| compound | method | remark | vibrational entropy at 300 K [k_B per atom] | ZPE [meV/atom] |
|---|---|---|---|---|
| amorphous Co60P20Zr15B5 | r²SCAN | a learned potential made the glass | 3.26 | 43.3 |
| a-Fe$_{75}$B$_{20}$Ni$_5$ | r²SCAN | a learned potential made the glass | 2.99 | 48.6 |
| non-crystalline Ge$_{36}$Sb$_{31}$Te$_{33}$ | r²SCAN+rVV10 | a learned potential made the glass | 5.45 | 21.3 |
| non-crystalline 25La$_2$O$_3$–43.7SrO–21.2ZrO$_2$–10HfO$_2$ (mol%) | r²SCAN+rVV10 | a learned potential made the glass | 3.07 | 52.0 |
| amorphous Ta44Si37Hf19 oxide | r²SCAN+rVV10 | a learned potential made the glass | 2.21 | 82.3 |
| non-crystalline 88.3SnO$_2$–11.7Al$_2$O$_3$ (mol%) | r²SCAN+rVV10 | a learned potential made the glass | 2.20 | 73.1 |
| non-crystalline 76.5ZnO–23.5Al$_2$O$_3$ (mol%) | r²SCAN+rVV10 | a learned potential made the glass | 2.36 | 71.9 |
| a-Co$_{37}$Fe$_{30}$P$_{22}$Nb$_{11}$ | r²SCAN | a learned potential made the glass | 3.45 | 39.9 |